SnCa3F2 (Cmcm, #63) / AMSET without the carriers' screening of phonons (r2SCAN's bands fitted to HSE06's, with spin-orbit coupling) / share of polar phonons in the pure crystal's scattering of holes at 600 K 94 % / ratio of the best axis's peak power factor with holes at 600 K by AMSET to the worst axis's at that doping 13.7 / peak power factor with holes at 600 K by AMSET along the best axis 8.5 μW/(cm K²) / conductivity with 10¹⁹ holes per cm³ at 600 K by AMSET 4 S/cm / mobility with 10¹⁹ holes per cm³ at 600 K by AMSET 2 cm²/(V s)
GeSbTe3 (Pc) / AMSET without the carriers' screening of phonons (r2SCAN's bands fitted to HSE06's, with spin-orbit coupling) / share of polar phonons in the pure crystal's scattering of holes at 600 K 85 % / ratio of the best axis's peak power factor with holes at 600 K by AMSET to the worst axis's at that doping 2.8 / peak power factor with holes at 600 K by AMSET along the best axis 2.3 μW/(cm K²) / conductivity with 10¹⁹ holes per cm³ at 600 K by AMSET 2 S/cm / mobility with 10¹⁹ holes per cm³ at 600 K by AMSET 1 cm²/(V s)